Simulation summary

[vdW-DF-cx] AgCo2 (P-3m1): unit cell volume (Z = 1) = 38.46 Å³, volume per atom = 12.82 Å³
[PBEsol] In5MgO8 (F-43m): unit cell volume (56 atoms) = 758.7 Å³
[PBEsol] InN4ScY2 (P4/mmm): unit cell volume = 105.7 Å³, number of formula units Z = 1, volume per atom = 13.22 Å³
[PBE] BaMg4Si2 (P4_2/mnm): unit cell volume = 334.2 Å³, number of formula units Z = 2
[r2SCAN+U] ferrous fluoride (Pbca): unit cell volume = 266.4 Å³, number of atoms in the cell = 24
[PBE] Co6Ge3MgSi3 (P-6m2): unit cell volume (13 atoms) = 163.5 Å³, volume per atom = 12.58 Å³
[PBE] B2 AlRu (Pm-3m): unit cell volume (Z = 1) = 27.11 Å³
[PET-OMat-S (machine-learned potential)] Pb5Sn3 (P-43m): unit cell volume = 327.8 Å³, number of formula units Z = 1
[r2SCANh] As24BeMg11Si11Sn (P1): unit cell volume (Z = 1) = 1113 Å³
[PBEsol] PbZn3SSe3 (Cm): unit cell volume (Z = 2) = 382.7 Å³, volume per atom = 23.92 Å³
[r2SCAN] AgFe2Ge (P3): unit cell volume = 1030 Å³, number of formula units Z = 18
[PBEsol] B2N3Sb (C2/m) (remark: doubtful): unit cell volume (Z = 4) = 319.2 Å³, volume per atom = 13.30 Å³
[PBE] magnesium metasilicate (R-3c): unit cell volume (hexagonal axes, 30 atoms) = 333.1 Å³
[r2SCAN+rVV10] Cs3O8ScV2 (P-3m1): unit cell volume (Z = 1) = 248.2 Å³
[PET-OMat-S (machine-learned potential)] w-boron nitride (P6_3mc): unit cell volume (Z = 2) = 23.85 Å³
[vdW-DF3-opt2] N6Sr (P2_1/m): unit cell volume (Z = 2) = 196.8 Å³, volume per atom = 14.06 Å³
[PBEsol] MnCo (Amm2): unit cell volume = 40.24 Å³, number of formula units Z = 2
[PBEsol] Co8Ge3Mn4Si (R-3m): unit cell volume (hexagonal axes) = 535.5 Å³, number of formula units Z = 3
[AM05] Cu6Nb2PtTi (P4mm): unit cell volume (10 atoms) = 133.8 Å³
[PBEsol] TaTi (Pmm2): unit cell volume (Z = 3) = 102.9 Å³, volume per atom = 17.14 Å³
[r2SCAN] BiC2Sc4Zn (P-6m2): unit cell volume (Z = 1) = 143.4 Å³, volume per atom = 17.93 Å³
[MACE-MPA-0 (machine-learned potential)] CaIrO3-type zinc metagermanate: unit cell volume (Z = 4) = 196.1 Å³
[LDA] AlAs3Ga5NP2 (Cm): unit cell volume = 453.3 Å³, number of atoms in the cell = 24
[r2SCAN] Ga3AlAs4 (Pm): unit cell volume (8 atoms) = 182.3 Å³